First-principles data

Formula	Symmetry	Method	Colour CIELAB (L*)	Colour CIELAB (a*)	Colour CIELAB (b*)	Colour CIELAB (C*)
Ti<sub>3</sub>W	Fm-3m	r2SCAN meta-GGA	73	1	-1	1
CaSc<sub>2</sub>Cu<sub>9</sub>	R-3m	r2SCAN meta-GGA	83	1	11	11
In<sub>5</sub>Ga<sub>5</sub>Sn	P-6m2	r2SCAN meta-GGA	95	0.00	0.00	1
Ti<sub>2</sub>Ni<sub>4</sub>Al<sub>3</sub>	P-3m1	r2SCAN meta-GGA	75	2	-1	2
Sr2AgAu3Al4	P-4m2	r2SCAN meta-GGA	85	-1	1	1
Nb<sub>3</sub>AuZn	P2<sub>1</sub>3	r2SCAN meta-GGA	83	0.00	2	2
La<sub>6</sub>GeSi<sub>2</sub>Br<sub>3</sub>	C2/m	r2SCAN+rVV10	61	2	-7	7
Mg2Sn	Pnma	r2SCAN meta-GGA	83	-2	-6	6
SrNi<sub>2</sub>Ge	P6<sub>3</sub>/mmc	r2SCAN meta-GGA	73	1	-3	3
MgPt<sub>2</sub>Sn<sub>2</sub>	C2/m	r2SCAN meta-GGA	78	-1	1	2
Y<sub>6</sub>C<sub>2</sub>NSe<sub>3</sub>	C2/m	r2SCAN meta-GGA	61	-2	3	4
Sr<sub>2</sub>SnGe	Amm2	r2SCAN meta-GGA	72	-1	1	1